We ran PET-OMat-S (machine-learned potential) on ordered InGa0.5Al0.5Se3 (R3) and found that its cell volume V (hexagonal axes) is 724.1 Å³ and its number of atoms in the cell is 30.
We ran DFT-PBEsol on K3Bi3TeS2Se3 (Cm) and found that its unit cell volume is 712.2 Å³ and its number of atoms in the cell is 24.
When Zr3HfO8 (P4/mmm) is calculated with SevenNet-l3i5 (machine-learned potential), the unit cell volume (12 atoms) is 135.1 Å³.
When ZrTiTe2Se2 (P2/m) is calculated with rev-vdW-DF2, the conventional cell volume is 312.3 Å³ and the number of formula units Z is 2.
We ran rev-vdW-DF2 on Ga2SnBr8 (C2/m) and found that its unit cell volume is 750.6 Å³ and its number of formula units Z is 2.
When NaBiNb2O6 (P4mm) is calculated with MACE-MPA-0 (machine-learned potential), the cell volume (Z = 1) is 135.4 Å³.
When Lu2TaNbSe8 (C2) is calculated with rev-vdW-DF2, the cell volume is 578.8 Å³ and the number of formula units Z is 2.
When BaAu2Al2 (I4/mmm) is calculated with DFT-r2SCAN, the volume of the unit cell (Z = 2) is 234.6 Å³.
When Mg2PdNi (P4/mmm) is calculated with PET-OMat-S (machine-learned potential), the unit cell volume (Z = 1) is 60.58 Å³.
When SrLa2Ga2O7 (I4/mmm) is calculated with r²SCANh, the unit cell volume is 304.6 Å³, the number of formula units Z is 2 and the volume per atom is 12.69 Å³.
When Sc3InS3Se3 (R3m) is calculated with PBE+D3(BJ), the unit-cell volume (hexagonal axes) is 675.4 Å³ and the number of formula units Z is 3.
We ran PBE+D3(BJ) on epsilon-indium monoselenide and found that its unit cell volume (Z = 4) is 234.6 Å³ and its volume per atom is 29.32 Å³.